Calculated properties

| Compound | Space group | Theory | Remark | net magnetic moment μ [μ_B/atom] |
|---|---|---|---|---|
| MgHfPt2Sb2 | I-42d, tetragonal | optB86b-vdW | - | 0.00 |
| Bi2InS4Cl | C2/m, monoclinic | r²SCAN | - | 0.00 |
| thorium monotelluride (ThTe) | P6_3/mmc, hexagonal | r²SCAN | - | 0.00 |
| Pb3S2I2 | C2/m, monoclinic | rev-vdW-DF2 | - | 0.00 |
| stetindite (cerium(IV) silicate) | - | r²SCAN+rVV10 | - | 0.00 |
| PdTlBi2 | P4/nmm | r²SCAN | - | 0.00 |
| terbium metaborate (TbB3O6) | Ibam, orthorhombic | PBE | 4f moments left out | 0.00 |
| LaThC2 | R-3m, rhombohedral | r²SCAN | - | 0.00 |